First-principles data

the tetragonal sodium tetrathioantimonate(100) surface was studied in r2SCAN, where its surface energy per unit area equals 0.28 J/m².